Simulation summary

Compound  Space group  Method  Unit cell volume [Å³]  Number of atoms in the cell  Volume per atom [Å³]
Ca₂IrSi  Amm2  PET-OMAD-S (machine-learned potential)  185.8  8  23.23